## Mg2ZrO4 (C2/m)
SCAN+rVV10 results
computed minimum vertical band gap: 4.372 eV

## C17H15N7O (P-1)
DFT-HSE06 results
computed bandgap: 3.63 eV